crystal  symmetry  method  remark  result
CrPS4  C2/m  hybrid DFT (HSE06)  other calculations of this phase find no net moment  net magnetic moment 3.0 μB/formula unit
Mn2RhB2  Cmmm  PBEsol+SOC  another spin order may be lower  total magnetic moment per formula unit 5.56 μB
NaBC  P63/mmc  r²SCAN+rVV10  -  net magnetic moment 0.00 μB per formula unit
BaTe2Br  Cmcm  r²SCAN+rVV10  -  total magnetic moment 0.00 μB per formula unit
Ga4Fe4N  I4/mmm  MVS  another spin order may be lower  total magnetic moment per formula unit 6.62 μB
Gd5Si2Sb2  Cmce  DFT-PBE  -  magnetic moment 36.50 μB per formula unit
L12 MnNi3  -  r²SCAN+SOC  -  magnetic moment 5.50 μB per formula unit
HfCoGe  P-62m  DFT (r2SCAN)  other calculations of this phase find no net moment  magnetic moment per formula unit 1.17 μB